First-principles data

| crystal | symmetry | functional | result |
|---|---|---|---|
| Co6AgP4 | P-6m2 | r²SCAN | unit cell volume 123.3 Å³; number of atoms in the cell 11; volume per atom 11.21 Å³ |
| NdAlGe | I41md | GGA-PBE | unit cell volume (Z = 4) 269.5 Å³; volume per atom 22.46 Å³ |
| Ba2AuSi | R3m | LDA | unit cell volume (hexagonal axes, 12 atoms) 419.8 Å³ |
| Hf2WMo3N6 | P3m1 | PET-MAD-S 1.6 (machine-learned potential) | unit cell volume 127.5 Å³; number of formula units Z 1 |
| GdAcUO6 | P21/m | r²SCAN | unit cell volume (Z = 2) 258.8 Å³; volume per atom 14.38 Å³ |
| AlGa2N3 | Cm | GGA-PBEsol | unit cell volume (24 atoms) 265.6 Å³ |
| Ca3Bi2 | R-3c | r²SCAN | unit cell volume (hexagonal axes, Z = 6) 1177 Å³ |
| Fe2Co3Pd3 | P-4m2 | GGA-PBEsol | unit cell volume (8 atoms) 99.54 Å³ |
| KMgSb | P4/nmm | SevenNet-l3i5 (machine-learned potential) | unit cell volume (Z = 2) 196.7 Å³ |
| Na2NiCuAs2 | P-6m2 | OFR2 | unit cell volume 116.7 Å³; number of formula units Z 1; volume per atom 19.45 Å³ |
| Gd2RhGa4Ge2 | I4/mmm | r²SCAN | unit cell volume (18 atoms) 351.7 Å³; volume per atom 19.54 Å³ |
| Ag2ZnAl | Pmm2 | r²SCAN | unit cell volume (Z = 1) 64.16 Å³ |